Calculated properties

Q: What does the Bethe-Salpeter equation (on r2SCAN's bands, from G0W0's gap) give for trigonal Cs<sub>2</sub>GeO<sub>8</sub>V<sub>2</sub> (P-3) (gap: G0W0)?
A: The theoretical optical gap (first bright exciton, based on the G₀W₀ band gap) is 3.78 eV.

Task: estimate the the Bethe-Salpeter equation (on r2SCAN's bands, from G0W0's gap) result for monoclinic Be<sub>2</sub>Cs<sub>2</sub>O<sub>3</sub> (P2<sub>1</sub>/c) (gap: G0W0).
Answer: theoretical optical gap (first bright exciton, based on the G₀W₀ band gap) 5.38 eV

Task: estimate the the Bethe-Salpeter equation (on r2SCAN's bands, from G0W0's gap) result for CsCl-type ClK (gap: G0W0).
Answer: theoretical optical gap (first bright exciton, based on the G₀W₀ band gap) 7.64 eV

Q: What does the Bethe-Salpeter equation (on r2SCAN's bands, from G0W0's gap) give for trigonal Cs<sub>2</sub>In<sub>2</sub>O<sub>7</sub>Sb<sub>2</sub> (P-3m1) (gap: G0W0)?
A: The theoretical optical gap (first bright exciton, based on the G₀W₀ band gap) is 3.95 eV.

Task: estimate the the Bethe-Salpeter equation (on r2SCAN's bands, from G0W0's gap) result for brucite Mg(OH)2 (P-3m1).
Answer: theoretical optical gap (first bright exciton, based on the G₀W₀ band gap) 7.45 eV